{"formula": "MnB₄O₇", "sg": "Pmn2₁, No. 31", "case": "double counting: following, bands: pbesol, kelvin: 600", "xc": "PBEsol+DMFT at 600 K, paramagnetic", "DMFT band gap in the paramagnetic phase [eV]": 6.5, "maximum single-axis long-lived local moment of the paramagnetic phase from DMFT [μB]": 4.91, "largest DMFT instantaneous on-site magnetic moment (z component) [μB]": 4.91}
{"formula": "Li₄MoO₄", "sg": "Cmcm, No. 63", "case": "double counting: following, bands: pbesol, kelvin: 600", "xc": "PBEsol+DMFT at 600 K, paramagnetic", "DMFT band gap in the paramagnetic phase [eV]": 1.0, "maximum single-axis long-lived local moment of the paramagnetic phase from DMFT [μB]": 1.72, "largest DMFT instantaneous on-site magnetic moment (z component) [μB]": 2.10}